BaZnOSe [Cmcm], electrons
functional: HSE06 + spin-orbit coupling
highest power factor over relaxation time (300 K): 5.1 ×10¹⁰ W/(m K² s)
highest power factor over relaxation time (600 K): 15 ×10¹⁰ W/(m K² s)
highest power factor over relaxation time (900 K): 26 ×10¹⁰ W/(m K² s)

NaGeO(PO4) [C2/c, monoclinic]
functional: r2SCAN meta-GGA
computed least direct gap: 4.57 eV

Cu3VTe3S [R3m, rhombohedral], at 300 K
functional: r2SCAN meta-GGA
lattice thermal conductivity: 6.6 W/(m K)
isotopically pure lattice thermal conductivity: 6.7 W/(m K)
lattice thermal conductivity in 100 nm grains: 3.2 W/(m K)
lattice thermal diffusivity: 4.1 mm²/s
isochoric heat capacity: 1.60 MJ/(m³ K)
heat capacity weighted anharmonic linewidth percent of frequency: 1.2

Li2CdGeSe2Te2 [C2, monoclinic]
functional: AM05
volume: 27.4 Å³ per atom

Sr2MgRh4As3 [C222, orthorhombic], Al substitutional on As (4-fold site), 1 in 9
functional: DFT (PBEsol)
substitution energy: 0.40 eV

ordered Hg0.5Cd0.5P2 [Pc, monoclinic]
functional: r²SCAN+rVV10
shear modulus: 29 GPa
Young's modulus: 75 GPa

Ag2MgP2S6 [C2/c, monoclinic], n-type conduction
functional: HSE06 + spin-orbit coupling
Seebeck coefficient at 300 K (doping 1e+18 per cm³): -439 μV/K
Seebeck coefficient at 300 K (doping 1e+19 per cm³): -244 μV/K
Seebeck coefficient at 300 K (doping 1e+20 per cm³): -88 μV/K
Seebeck coefficient at 300 K (doping 1e+21 per cm³): -26 μV/K

Ca2MgMoN4 [Pmn21, orthorhombic], hole-type charge carriers
functional: HSE06 + spin-orbit coupling
Seebeck coefficient at 600 K (doping 1e+18 per cm³): 730 μV/K
Seebeck coefficient at 600 K (doping 1e+19 per cm³): 532 μV/K
Seebeck coefficient at 600 K (doping 1e+20 per cm³): 336 μV/K
Seebeck coefficient at 600 K (doping 1e+21 per cm³): 155 μV/K

AgSb4Se7 [P-3m1]
functional: r²SCAN+rVV10
resistivity times mean free path along worst axis: 237 ×10⁻¹⁶ Ω m²

Ba2P2S6 [P21/c, monoclinic], (011) facet, BaS termination above S, from the bulk band edges
functional: HSE06 hybrid DFT
surface ionization energy: 6.27 eV

Y2Se3 [C2/m, monoclinic], n-type conduction
functional: HSE06 + spin-orbit coupling
highest power factor over relaxation time (300 K): 10 ×10¹⁰ W/(m K² s)
highest power factor over relaxation time (600 K): 28 ×10¹⁰ W/(m K² s)
highest power factor over relaxation time (900 K): 45 ×10¹⁰ W/(m K² s)

BAl3N2As2 [P3m1]
functional: RPA@r²SCAN
energy of formation: -0.04 eV per atom

ordered In0.75Al0.25P [Pmm2, orthorhombic]
functional: DFT (PBEsol)
lowest optical phonon at the zone centre (negative if imaginary): 62.37 cm⁻¹
mean lattice thermal conductivity at 300 K: 27.10 W/(m K)
mean lattice thermal conductivity at 300 K with a single isotope of each element: 27.19 W/(m K)

Mn3PdAl4 [Pmmm, orthorhombic]
functional: r2SCAN meta-GGA
elastic constant (C44): 62.9 GPa
elastic constant (C55): 107 GPa
elastic constant (C66): 115 GPa

BaIrCuGa2 [P4/mmm, tetragonal]
functional: r2SCAN meta-GGA
states at the Fermi level per eV per atom of its element (Ba 5d): 0.56
states at the Fermi level per eV per atom of its element (Ir 5d): 0.32
states at the Fermi level per eV per atom of its element (Cu 3d): 0.045
states at the Fermi level per eV per atom of its element (Ga 4s): 0.021
states at the Fermi level per eV per atom of its element (Ga 4p): 0.21

KAg3HfS4 [P-43m, cubic]
functional: r²SCAN+rVV10
energy above hull: 70 meV/atom
cohesive energy: 4.15 eV/atom
density: 4.63 g/cm³
formation energy with spin-orbit coupling: -0.881 eV/atom

Li3AlH6 [R-3]
functional: HSE06 hybrid DFT
computed band gap: 4.68 eV

GdNi2O4 [Fd-3m, cubic]
functional: r²SCAN+U
electrons per atom (filled shells, Gd 5d): 1.3
band centre from the Fermi level (filled shells, Gd 5d): -3.30 eV
electrons per atom (filled shells, Gd 4f): 7.0
band centre from the Fermi level (filled shells, Gd 4f): -3.07 eV
electrons per atom (filled shells, Ni 3d): 8.1
band centre from the Fermi level (filled shells, Ni 3d): -3.09 eV

K5ThF9 [Cmc21, orthorhombic]
functional: r2SCAN meta-GGA
remark: signs depend on the cell's orientation
ions' part of the Pockels coefficient (r33): -0.38 pm/V
ions' part of the Pockels coefficient (r13): 0.39 pm/V
ions' part of the Pockels coefficient (r42): 0.15 pm/V
ions' part of the Pockels coefficient (r23): 0.01 pm/V
ions' part of the Pockels coefficient (r51): -0.05 pm/V

TiMn2B2 [I4/mmm, tetragonal]
functional: r2SCAN meta-GGA
mean Bader basin volume (Ti): 9.2 Å³
mean Bader basin volume (Mn): 10.3 Å³
mean Bader basin volume (B): 10.3 Å³

LuCuB5O10 [Ibam]
functional: r²SCAN+U
electrons per atom (filled shells, B 2p): 1.1
band centre from the valence band top (filled shells, B 2p): -5.57 eV
electrons per atom (filled shells, O 2p): 4.9
band centre from the valence band top (filled shells, O 2p): -3.57 eV

NbRu2Al [Fm-3m], +1% uniaxial strain along [111]
functional: r²SCAN+rVV10
density of states within about 0.2 eV of the Fermi level: 0.046 states/eV per atom
energy relative to the unstrained cell: 1.383 meV/atom
uniaxial stress, positive in tension: 3.253 GPa

Ca2Ag3Zn [Fmmm, orthorhombic]
functional: r2SCAN meta-GGA
wavelength (dip in reflectance): 740 nm
reflectance (dip in reflectance): 60 %

ZnSb4(NH3)6S7 [P-1]
functional: r²SCAN+rVV10
mean Bader charge (Zn): 1.29 e
mean Bader charge (Sb): 1.20 e
mean Bader charge (N): -1.16 e
mean Bader charge (H): 0.40 e
mean Bader charge (S): -0.90 e

InTe [R3m, rhombohedral], -1.5% biaxial strain in the (0001) plane
functional: rev-vdW-DF2
remark: without LO-TO splitting
top optical phonon: 200 cm⁻¹

BaPr2PdO5 [P4/mbm]
functional: r2SCAN meta-GGA
elastic constant (C11): 200 GPa
elastic constant (C12): 102 GPa
elastic constant (C13): 82.1 GPa
elastic constant (C33): 246 GPa
elastic constant (C44): 47.6 GPa
elastic constant (C66): 74.5 GPa

Bi4As2Se3 [P-3m1, trigonal]
functional: r²SCAN+D4
net moment: 0.00 μB per atom

Pt12Cu3Ga [P4/mmm, tetragonal]
functional: r2SCAN meta-GGA
interband ε2 (3 eV): 11
interband ε2 (5 eV): 5.0

CaPdAuGa2 [I-4m2, tetragonal]
functional: r2SCAN meta-GGA
interband ε2 (0.5 eV): 85
interband ε2 (0.75 eV): 36
interband ε2 (1 eV): 38
interband ε2 (1.25 eV): 24
interband ε2 (1.5 eV): 14
interband ε2 (2 eV): 9.9

ordered Hg0.25Zn0.75Se [Pmn21, orthorhombic], Se antisite on the Hg site, in the growth that favours it most
functional: r²SCAN+rVV10 with HSE06 band edges
remark: further charges may be stable
formation energy with Fermi level at valence band top (charge +2): 1.18 eV
formation energy with Fermi level at valence band top (charge +1): 1.11 eV
formation energy with Fermi level at valence band top (charge 0): 1.41 eV
formation energy with Fermi level at valence band top (charge -1): 2.94 eV
formation energy with Fermi level at valence band top (charge -2): 4.29 eV

Mg2SnVO6 [P1, triclinic]
functional: HSE06 hybrid DFT
sizes of the largest moments within atomic spheres (V): 0.77 μB

PtSi(011)/TlInSe2(110)
functional: r²SCAN+rVV10 with HSE06 band edges
remark: this method failed a lab check: a barrier's change between two metals on one substrate
hole barrier: 1.00 eV